Simulation summary

Sn5In2Ca4 (space group #10) by DFT (r2SCAN) → ε″ (interband, 0.5 eV) 75, ε″ (interband, 0.75 eV) 58, ε″ (interband, 1 eV) 52, ε″ (interband, 1.25 eV) 40, ε″ (interband, 1.5 eV) 31, ε″ (interband, 2 eV) 18
Bi6AuPd (space group #148) by r²SCAN+rVV10 → ε″ (interband, 0.5 eV) 178, ε″ (interband, 0.75 eV) 108, ε″ (interband, 1 eV) 73, ε″ (interband, 1.25 eV) 40, ε″ (interband, 1.5 eV) 31, ε″ (interband, 2 eV) 24
GaZn2Au (space group #11) by DFT (r2SCAN) → ε″ (interband, 0.5 eV) 59, ε″ (interband, 0.75 eV) 60, ε″ (interband, 1 eV) 47, ε″ (interband, 1.25 eV) 37, ε″ (interband, 1.5 eV) 35, ε″ (interband, 2 eV) 26
Au2GaAl3 (space group P-4m2) by DFT (r2SCAN) → ε″ (interband, 0.5 eV) 34, ε″ (interband, 0.75 eV) 11, ε″ (interband, 1 eV) 5.4, ε″ (interband, 1.25 eV) 3.4, ε″ (interband, 1.5 eV) 3.1, ε″ (interband, 2 eV) 4.0